Simulation summary

Q: What does r2SCAN meta-GGA give for AlLaPdZn2 in Imm2?
A: The conventional cell volume is 197.1 Å³ and the number of formula units Z is 2.

Q: What does r2SCAN+rVV10 give for sodium aluminum iodide in P21/c?
A: The conventional cell volume is 946.1 Å³, the number of formula units Z is 4 and the volume per atom is 39.42 Å³.

Task: estimate the r2SCAN+rVV10 result for AsBaSr in F-43m.
Answer: conventional cell volume (12 atoms) 441.5 Å³

Task: estimate the DFT (PBEsol) result for CaYPd2 in P4/mmm.
Answer: conventional cell volume 84.20 Å³, number of atoms in the cell 4 and volume per atom 21.05 Å³